First-principles data

- Ga3AlP2Sb2 [P3m1], +2% uniaxial strain along [11-20], other dimensions held: DFT-PBEsol lowest zone-center optical phonon frequency (negative if imaginary) 39.53 1/cm
- Mn6GaSn2Si3 [Cmmm], at 16 GPa: MACE-MPA-0 (machine-learned potential) (remark: doubtful: it relaxed to a cell whose proportions differ from the given one's by over 8%) lowest zone-center optical phonon frequency (negative if imaginary) 111.6 1/cm